Measured properties

## Co (hexagonal, low temperature)
Lab-measured results
Sommerfeld coefficient: 5.02 mJ/(mol K²)

## YbCo2Zn20 (Fd-3m, CeCr2Al20 type, approximate, heavy-fermion state)
Lab-measured results
Sommerfeld coefficient: 8050 mJ/(mol K²)

## Nd (P63/mmc, dhcp, apparent low-temperature linear term, magnetically ordered state)
Lab-measured results
Sommerfeld coefficient: 58 mJ/(mol K²)

## NpOs2 (paramagnetic state, above Curie temperature of 7.5 K)
Lab-measured results
Sommerfeld coefficient: 92.1 mJ/(mol K²)

## NpOs2 (ferromagnetic state, extrapolated to 0 K)
Lab-measured results
Sommerfeld coefficient: 204.9 mJ/(mol K²)

## TiC
Lab-measured results
Sommerfeld coefficient: 0.51 mJ/(mol K²)

## U(Sn0.6In0.4)3 (extrapolated from high temperature, above the heavy-electron upturn)
Lab-measured results
Sommerfeld coefficient: 195.2 mJ/(mol K²)

## Pt (below 2 K)
Lab-measured results
Sommerfeld coefficient: 6.5 mJ/(mol K²)